Computed values

## rock-salt InAs [Fm-3m], (001) surface, 14.1 Å film
DFT (PBEsol) results
mean distance to the nearest neighbour: 2.789 Å
distance between the film's outermost nuclei: 11.49 Å
shortest distance between two atoms: 2.727 Å

## silver bromide [#225], on the lattice of AgCl
DFT (r2SCAN) results
mean distance to the nearest neighbour: 2.770 Å
mean distance from the Br site to its 6 nearest neighbours: 2.770 Å

## Ga₄As₃Sb [#121], on the lattice of In4As3Sb
DFT (PBEsol) results
mean distance to the nearest neighbour: 2.659 Å
mean distance from the Ga site to its 4 nearest neighbours: 2.685 Å

## Ag₂ZnGe [#216], on the lattice of Li2ZnGe
DFT (PBEsol) results
mean distance to the nearest neighbour: 2.630 Å
mean distance from the Ag site to its 8 nearest neighbours: 2.630 Å